Computed values

With DFT (r2SCAN), we obtain for Sr2Ni3Ge2 in R-3m, no. 166 a magnetic moment of 0.00 μB per formula unit.

Calculations on ScTiS in P4/nmm, no. 129 with HISS (remark: other calculations of this phase find no net moment) yield a magnetic moment of 0.89 μB per formula unit.

Calculations on Na7Ba4CaMg4SiO4(PO4)7 in P1, no. 1 with DFT (r2SCAN) yield a net moment of 0.00 μB/formula unit.

Calculations on Mo2Ni3Ge in R-3m with DFT (r2SCAN) yield a total spin moment of 1.24 μB per formula unit.

With DFT (r2SCAN), we obtain for VPd3 in P63/mmc, no. 194 (remark: other calculations of this phase find no net moment) a net magnetisation of 1.27 μB per formula unit.

With DFT (r2SCAN), we obtain for Pt4Co4Ge in I4/mmm, no. 139 (remark: another spin order may be lower) a magnetic moment per formula unit of 8.30 μB.

Calculations on Cs2Cu(CO3)2 in C2/m with DFT (r2SCAN) yield a net magnetisation of 0.00 μB per formula unit.

With DFT (r2SCAN), we obtain for Ni2AlO4 in Fd-3m, no. 227 (remark: the magnetic order is undecided) a magnetic moment of 3.00 μB/formula unit.